First-principles data

| compound | space group | theory | remark | magnetic moment per formula unit [μB] |
|---|---|---|---|---|
| PtNi3 | I4/mmm | DFT-HSE06 | - | 3.05 |
| iron palladium silicide FePdSi | #62 | DFT-r2SCAN | - | 0.00 |
| intermetallic Ti₆GaSn | #200 | DFT-r2SCAN | - | 6.82 |
| intermetallic Nb₇Fe₆ | #166 | DFT-r2SCAN | other calculations of this phase find no net moment | 9.66 |
| Ba3BiO | Pm-3m | DFT-r2SCAN | - | 0.00 |
| radium cerium vanadium oxide RaCe₂VO₅ | #71 | r²SCAN+U | - | 0.00 |
| NpAu2Ge2 | I4/mmm | PBEsol+SOC | not the ground state | 3.63 |
| titanium ruthenium osmium germanide Ti₂RuOs₃Ge₂ | #65 | DFT-r2SCAN | - | 0.00 |